Computed values

[r²SCAN] CaAlSi (space group I41md): energy above hull (E_hull) = 12 meV/atom, cohesive energy Ec = 3.88 eV per atom, total density of states (TDOS) at EF = 0.35 per eV per atom, bare electronic specific heat coefficient γ = 2.46 mJ/(mol K²), density ρ = 2.39 g/cc
[r²SCAN] LiNdSn2 (space group Cmcm) (remark: 4f levels left out): energy above hull (E_hull) = 30 meV/atom, total density of states (TDOS) at EF = 0.26 per eV per atom, bare electronic specific heat coefficient γ = 2.40 mJ/(mol K²), density ρ = 6.64 g/cc, formation energy per atom including spin-orbit coupling = -0.639 eV per atom
[r²SCAN] Ca2PtAu (space group Amm2): energy above hull (E_hull) = 10 meV/atom, cohesive energy Ec = 4.24 eV per atom, total density of states (TDOS) at EF = 0.34 per eV per atom, bare electronic specific heat coefficient γ = 3.20 mJ/(mol K²), density ρ = 8.20 g/cc, formation energy per atom including spin-orbit coupling = -0.892 eV per atom
[r²SCAN] Au4IrY5 (space group P4/mmm, no. 123): energy above hull (E_hull) = 35 meV/atom, cohesive energy Ec = 5.05 eV per atom, total density of states (TDOS) at EF = 0.58 per eV per atom, bare electronic specific heat coefficient γ = 13.6 mJ/(mol K²), density ρ = 10.56 g/cc, formation energy per atom including spin-orbit coupling = -0.922 eV per atom
[r²SCAN] CeIrGaH (space group P4/nmm): energy above hull (E_hull) = 33 meV/atom, cohesive energy Ec = 4.82 eV per atom, total density of states (TDOS) at EF = 0.65 per eV per atom, bare electronic specific heat coefficient γ = 6.16 mJ/(mol K²), density ρ = 10.28 g/cc, formation energy per atom including spin-orbit coupling = -0.744 eV per atom
[r²SCAN] C3Cu3Sc2V4 (space group C2/c, no. 15): energy above hull (E_hull) = 42 meV/atom, cohesive energy Ec = 5.55 eV per atom, total density of states (TDOS) at EF = 0.76 per eV per atom, bare electronic specific heat coefficient γ = 21.6 mJ/(mol K²), density ρ = 5.85 g/cc
[r²SCAN+U] F3Mn2O (space group C2/m, no. 12): energy above hull (E_hull) = 47 meV/atom, total density of states (TDOS) at EF = 0.13 per eV per atom, bare electronic specific heat coefficient γ = 1.80 mJ/(mol K²), density ρ = 4.19 g/cc
[r²SCAN] As5Sc4Y (space group Immm, no. 71): energy above hull (E_hull) = 21 meV/atom, cohesive energy Ec = 5.08 eV per atom, total density of states (TDOS) at EF = 0.10 per eV per atom, bare electronic specific heat coefficient γ = 2.4 mJ/(mol K²), density ρ = 4.99 g/cc
[r²SCAN] Ga3In4Sn2 (space group C2/c, no. 15): energy above hull (E_hull) = 87 meV/atom, cohesive energy Ec = 2.65 eV per atom, total density of states (TDOS) at EF = 0.39 per eV per atom, bare electronic specific heat coefficient γ = 8.28 mJ/(mol K²), density ρ = 6.82 g/cc, formation energy per atom including spin-orbit coupling = 0.088 eV per atom
[r²SCAN] AlFeMnMo (space group P4mm, no. 99): energy above hull (E_hull) = 171 meV/atom, cohesive energy Ec = 4.32 eV per atom, total density of states (TDOS) at EF = 0.69 per eV per atom, bare electronic specific heat coefficient γ = 6.52 mJ/(mol K²), density ρ = 7.04 g/cc
[r²SCAN] Fe2NNiPt (space group P4/mmm, no. 123): energy above hull (E_hull) = 7 meV/atom, cohesive energy Ec = 5.11 eV per atom, total density of states (TDOS) at EF = 0.52 per eV per atom, bare electronic specific heat coefficient γ = 6.10 mJ/(mol K²), density ρ = 11.19 g/cc, formation energy per atom including spin-orbit coupling = -0.209 eV per atom
[r²SCAN+U] CrO2Sn (space group R-3m, no. 166): energy above hull (E_hull) = 95 meV/atom, total density of states (TDOS) at EF = 0.10 per eV per atom, bare electronic specific heat coefficient γ = 0.92 mJ/(mol K²), density ρ = 6.33 g/cc, formation energy per atom including spin-orbit coupling = -1.754 eV per atom
[r²SCAN+rVV10] AsBiLa2 (space group P6_3/mmc, no. 194): energy above hull (E_hull) = 86 meV/atom, cohesive energy Ec = 5.00 eV per atom, total density of states (TDOS) at EF = 0.12 per eV per atom, bare electronic specific heat coefficient γ = 1.16 mJ/(mol K²), density ρ = 7.02 g/cc, formation energy per atom including spin-orbit coupling = -1.483 eV per atom
[r²SCAN] Mo2V2W (space group R-3m, no. 166): energy above hull (E_hull) = 6 meV/atom, cohesive energy Ec = 5.83 eV per atom, total density of states (TDOS) at EF = 0.53 per eV per atom, bare electronic specific heat coefficient γ = 6.30 mJ/(mol K²), density ρ = 10.82 g/cc, formation energy per atom including spin-orbit coupling = -0.111 eV per atom
[r²SCAN+U] BiCu2O3 (space group C2/m, no. 12): energy above hull (E_hull) = 97 meV/atom, total density of states (TDOS) at EF = 0.04 per eV per atom, bare electronic specific heat coefficient γ = 0.54 mJ/(mol K²), density ρ = 7.98 g/cc, formation energy per atom including spin-orbit coupling = -0.831 eV per atom
[r²SCAN] In5Pd3Sc2 (space group Cmc2_1, no. 36): energy above hull (E_hull) = 60 meV/atom, cohesive energy Ec = 3.84 eV per atom, total density of states (TDOS) at EF = 0.49 per eV per atom, bare electronic specific heat coefficient γ = 11.5 mJ/(mol K²), density ρ = 8.01 g/cc